Calculated properties

HfTiO$_{4}$ (hafnium titanate) (P$\bar{4}$2$_{1}$m, No. 113), -1.6% (001) biaxial strain
functional: DFT (PBEsol)
a-axis lattice constant: 4.628 angstrom
unit-cell parameter c: 6.215 angstrom
ρ$_{calc}$: 7.243 g/cm3
nearest-neighbor distance averaged over all atoms: 1.966 angstrom
min. Ti–1NN distance: 1.947 angstrom
maximum distance from Ti to its first-shell neighbors: 1.967 angstrom
experimental value: unstrained HfTiO4 (Pbcn): density = 7.21 g/cm³